First-principles data

Ti4Fe7Ge6 (Im-3m) was studied in r²SCAN, where its ⟨q$_{Bader}$⟩(Ti) equals 1.37 e, its ⟨q$_{Bader}$⟩(Fe) equals -0.17 e and its ⟨q$_{Bader}$⟩(Ge) equals -0.71 e.
Within r²SCAN, Ba$_{7}$Ru$_{4}$O$_{15}$Cl$_{2}$ (R$\bar{3}$m) is found to have a ⟨q$_{Bader}$⟩(Ba) of 1.61 e, a ⟨q$_{Bader}$⟩(Ru) of 1.90 e, a ⟨q$_{Bader}$⟩(O) of -1.15 e and a ⟨q$_{Bader}$⟩(Cl) of -0.84 e.
MgMnInO$_{4}$ (P4$_{1}$22) was studied in r²SCAN+U, where its ⟨q$_{Bader}$⟩(Mg) equals 1.75 e, its ⟨q$_{Bader}$⟩(Mn) equals 1.84 e, its ⟨q$_{Bader}$⟩(In) equals 1.86 e and its ⟨q$_{Bader}$⟩(O) equals -1.36 e.
CaPd$_{5}$Si (P4/mmm) was studied in r²SCAN, where its ⟨q$_{Bader}$⟩(Ca) equals 1.33 e, its ⟨q$_{Bader}$⟩(Pd) equals -0.47 e and its ⟨q$_{Bader}$⟩(Si) equals 1.00 e.